wurtzite ZnS (P6_3mc, hexagonal) by DFT-PBE -> unit-cell volume (Z = 2) 80.56 Å³
Sn2Cd2Se3Te (Pm) by SevenNet-l3i5 (machine-learned potential) (remark: doubtful: it relaxed to a cell whose proportions differ from the given one's by over 8%) -> unit cell volume 271.6 Å³, number of formula units Z 1
KMo2O4 (P-1, triclinic) by DFT-r2SCAN -> unit cell volume (14 atoms) 189.1 Å³
MoSTe (R3m, rhombohedral) by PET-OMat-S+D3(BJ) (machine-learned potential) -> cell volume V (hexagonal axes, 9 atoms) 183.1 Å³, volume per atom 20.34 Å³
D4-ordered AgSbTe2 by PET-OMAD-S (machine-learned potential) -> cell volume (Z = 16) 1728 Å³
OsSe2 (Pnnm, orthorhombic) by DFT-r2SCAN -> conventional cell volume (6 atoms) 111.3 Å³
MgHg2S3 (P3m1, trigonal) by DFT-PBEsol -> volume of the unit cell (12 atoms) 293.2 Å³, volume per atom 24.43 Å³
Fr2AgAuCl6 (I4/mmm, tetragonal) by PET-MAD-S 1.6 (machine-learned potential) -> cell volume V 572.8 Å³, number of formula units Z 2
MgFeCl4 (Fdd2) by r2SCAN+U -> unit cell volume (48 atoms) 1029 Å³
FeNiPt8 (P2/m, monoclinic) by DFT-HSE06 (remark: doubtful) -> volume of the unit cell (Z = 1) 147.3 Å³
CsK2TlCl4 (P2/m, monoclinic) by MACE-MPA-0 (machine-learned potential) -> unit cell volume (Z = 1) 287.8 Å³
YCuAl5 (P4/mmm) by DFT-r2SCAN -> unit-cell volume (7 atoms) 124.0 Å³, volume per atom 17.72 Å³